Formula & Symmetry & Theory & Remark & Result \\
\hline
O5 Sb1 Ta1 & Pm & PET-OMat-S (machine-learned potential) & - & cell volume (Z = 1) 98.89 Å³; volume per atom 14.13 Å³ \\
Al1 Mg1 Si4 & P2/m & DFT (PBEsol) & - & cell volume 108.8 Å³; number of formula units Z 1 \\
B2 Ba1 Ir1 Rh1 & F222 & HSE06 hybrid DFT & - & cell volume 350.4 Å³; number of formula units Z 4 \\
PbCd2STe2 & P3m1 & DFT (PBEsol) & - & cell volume 195.1 Å³; number of formula units Z 1 \\
Be2 C3 N3 Ta4 & R-3m & r2SCAN meta-GGA & - & cell volume (hexagonal axes, Z = 3) 368.3 Å³ \\
Co1 Pb1 Sc1 & P6$_3$/mmc & r2SCAN meta-GGA & - & cell volume 112.3 Å³; number of atoms in the cell 6 \\
ordered In$_{0.625}$Ga$_{0.375}$Te & P3m1 & MACE-MPA-0+D3(BJ) (machine-learned potential) & - & cell volume (16 atoms) 525.2 Å³ \\
O8 Ta2 Ti1 V1 & P2/m & PET-OMat-S (machine-learned potential) & - & cell volume 140.4 Å³; number of atoms in the cell 12; volume per atom 11.70 Å³ \\
C2 S1 Sn1 Zr4 & P-6m2 & r2SCAN meta-GGA & - & cell volume 134.4 Å³; number of atoms in the cell 8 \\
Cl2 Cu1 F1 V1 & P2/m & PET-OMat-S (machine-learned potential) & - & cell volume (Z = 1) 95.12 Å³ \\
La1 P1 S3 Th1 & P2$_1$/m & r2SCAN meta-GGA & - & cell volume 269.0 Å³; number of formula units Z 2; volume per atom 22.42 Å³ \\
BaMgTi2O6 & P-31m & r2SCAN meta-GGA & - & cell volume 142.4 Å³; number of formula units Z 1; volume per atom 14.24 Å³ \\
InB3N3Sb & Pmm2 & PBE+D3(BJ) & - & cell volume (Z = 1) 155.9 Å³; volume per atom 19.48 Å³ \\
Ag1 Ga1 Se4 Zn2 & I-42m & r2SCANh & - & cell volume (Z = 2) 379.2 Å³ \\
Ba2ZrTiO6 & Fm-3m & OFR2 & - & cell volume 542.2 Å³; number of formula units Z 4 \\
Ni4 Pt1 Ta1 Te2 & I4/mmm & r2SCAN meta-GGA & - & cell volume 284.6 Å³; number of formula units Z 2; volume per atom 17.79 Å³ \\
Ca1 Cl6 Cs1 Tl1 & P312 & r2SCAN+rVV10 & - & cell volume (Z = 1) 314.8 Å³; volume per atom 34.98 Å³ \\
Mo1 Nb1 V2 & F-43m & PET-OMAD-S (machine-learned potential) & - & cell volume (16 atoms) 234.8 Å³; volume per atom 14.67 Å³ \\
Au1 In1 S3 & Cc & PET-OMAD-S (machine-learned potential) & - & cell volume (Z = 4) 468.6 Å³ \\
Ag1 Cs2 F6 Ni1 & Pmma & r2SCAN+U & - & cell volume (Z = 2) 319.0 Å³ \\
TaZnSi2 & P4/mmm & rev-vdW-DF2 & - & cell volume (4 atoms) 59.77 Å³ \\
Hg3Zn3S2Te4 & P3m1 & Stillinger-Weber (force field) & - & cell volume (12 atoms) 332.0 Å³ \\
CrNi5 & Cmmm & r2SCAN meta-GGA & doubtful & cell volume (12 atoms) 130.0 Å³; volume per atom 10.83 Å³ \\
ordered AsSbSe$_{1.5}$Te$_{1.5}$ & Pm & SG4 & - & cell volume (10 atoms) 255.3 Å³ \\